First-principles data

Q: What does PET-MAD-S 1.6 (machine-learned potential) give for thallium astatide (space group Fm-3m)?
A: The volume of the conventional unit cell (8 atoms) is 374.4 Å³.

Task: estimate the MACE-MPA-0 (machine-learned potential) result for NbTaCo$_3$Ag (space group R3m).
Answer: volume of the conventional unit cell (hexagonal axes, 18 atoms) 251.9 Å³